Computed values

* Y2Fe9Al8(0001) surface [R-3m]: RPBE (remark: on the Al side of (0001), next to Fe and Y) RPBE activation energy for N2* dissociation 0.49 eV, RPBE dissociative adsorption energy of N2 (adjacent fragments) -1.53 eV